Compound & Symmetry & Method & Result \\
\hline
RbRuO₄ & I4₁/a & r²SCAN & formation energy from the elements -1.22 eV/atom \\
Ra₂MgF₆ & Fm3̄m & HSE06, on the structure from r²SCAN, of the electrons alone, at long wavelengths & refractive index from the HSE06 hybrid functional 1.540; optical birefringence from the HSE06 hybrid functional 0.000 \\